- CrGa2S4 (P-3m1): r2SCAN+rVV10 formation energy -0.89 eV/atom
- Cs2Li2CdCl6 (C2/m): r2SCAN+rVV10 shifted to the HSE06 gap refractive index at 589 nm (at 15° from a) 1.68, refractive index at 589 nm (along b) 1.68, refractive index at 589 nm (at 43° from c) 1.69
- Tl3P11 (Cm): r2SCAN+rVV10 mean electron effective mass 0.60 m_e
- Ca2IrCdN (P4/mmm): r2SCAN interband ε2 (3 eV) 8.7, interband ε2 (5 eV) 3.3
- Nb2CrRu (Fm-3m): r2SCAN bulk modulus 238 GPa
- AgBaIn2Sn (I4mm, no. 107): r2SCAN elastic constant (C11) 68.1 GPa, elastic constant (C12) 34.0 GPa, elastic constant (C13) 33.7 GPa, elastic constant (C33) 79.4 GPa, elastic constant (C44) 27.5 GPa, elastic constant (C66) 25.0 GPa
- P63/mmc MoS2(0001) on P42/mnm FeF2(101): r2SCAN+rVV10 with HSE06 band edges valence offset (film less substrate) 0.420 eV, conduction offset (film less substrate) -1.84 eV
- CoO5PdSr2 (Cmc21, no. 36): r2SCAN+U largest spin moment within a sphere 2.39 μB, best other order less best altermagnet -31 meV per magnetic atom